compound & theory & remark & vibrational entropy at room temperature [k_B per atom] & ZPVE [meV/atom] \\
\hline
a-In$_{0.92}$Si$_{0.08}$O$_{1.54}$ & r2SCAN+rVV10 & a learned potential made the glass & 2.63 & 63.8 \\
a-Si$_{0.58}$B$_{0.23}$P$_{0.19}$O$_{1.98}$ & r2SCAN+rVV10 & a learned potential made the glass & 1.68 & 110 \\
a-As$_{0.26}$S$_{0.74}$ & r2SCAN+rVV10 & a learned potential made the glass & 4.04 & 39.5 \\
a-Al$_{0.8}$Zr$_{0.2}$O$_{1.6}$ & r2SCAN+rVV10 & a learned potential made the glass & 1.71 & 86.0 \\
a-Zn$_{0.5}$In$_{0.31}$W$_{0.19}$O$_{1.535}$ & r2SCAN+rVV10 & a learned potential made the glass & 2.78 & 63.1 \\
a-Zn$_{0.67}$Sn$_{0.33}$O$_{1.33}$ & r2SCAN+rVV10 & a learned potential made the glass & 2.65 & 61.8 \\
amorphous B34Y30Si19Al17 oxynitride with 5% N & r2SCAN+rVV10 & a learned potential made the glass & 1.83 & 98.1 \\
amorphous Ge25Sb14Se55Te6 & r2SCAN+rVV10 & a learned potential made the glass & 5.06 & 25.3 \\
a-Si–C (33 at.% Si and 67 at.% C, 2.208 g/cc) & r2SCAN+rVV10 & a learned potential made the glass & 1.27 & 117 \\
a-Sn$_{0.7}$In$_{0.2}$Zn$_{0.1}$O$_{1.8}$ & r2SCAN+rVV10 & a learned potential made the glass & 2.47 & 66.4 \\
amorphous Sn41Al26In18Zn15 oxide & r2SCAN+rVV10 & a learned potential made the glass & 2.27 & 71.5 \\
a-C-H-Si-N (22 at.% H, 8 at.% Si and 7 at.% N, balance C, 1.987 g/cc) & r2SCAN+rVV10 & a learned potential made the glass & 0.846 & 182 \\
a-Al$_{0.8}$B$_{0.2}$O$_{1.5}$ & r2SCAN+rVV10 & a learned potential made the glass & 1.49 & 99.3 \\
amorphous silicon lanthanum aluminum oxynitride (La/(Si+La+Al) = 0.34, Al/(Si+La+Al) = 0.05, N/(N+O) = 0.19) & r2SCAN+rVV10 & a learned potential made the glass & 2.08 & 88.0 \\
a-Hf$_{0.74}$Al$_{0.17}$Si$_{0.09}$O$_{1.915}$ & r2SCAN+rVV10 & a learned potential made the glass & 2.24 & 74.5 \\
Fe$_{0.85}$Co$_{0.05}$P$_{0.1}$ metallic glass & r2SCAN & a learned potential made the glass; some cells are partly ordered & 3.43 & 38.6 \\